We ran r²SCAN on Y3Ge5 in Fdd2 and found that its electrical resistivity due to phonon scattering at room temperature in the direction of highest conductivity (r²SCAN plus any spin-orbit coupling correction) is 67.95 μΩ cm.
We ran r²SCAN on Zr4BN in Imma and found that its electrical resistivity due to phonon scattering at room temperature in the direction of highest conductivity (r²SCAN plus any spin-orbit coupling correction) is 27.34 μΩ cm.
When Ti3O2 in R-3c, rhombohedral (spin-orbit: if heavy) is calculated with r²SCAN, the electrical resistivity due to phonon scattering at room temperature in the direction of highest conductivity (r²SCAN plus any spin-orbit coupling correction) is 60.52 μΩ cm, the maximum-to-minimum directional resistivity ratio from r2SCAN with any spin-orbit coupling correction is 1.28, the electrical resistivity due to phonon scattering at 77 K in the Ziman approximation, using r2SCAN with any correction for spin-orbit interaction is 6.44 μΩ cm, the phonon-limited TCR at room temperature (r2SCAN, including any SOC correction) is 0.415 % per K, the Drude transport lifetime τ_tr at room temperature is 21.6 fs and the r2SCAN plasma frequency is 1.79 eV.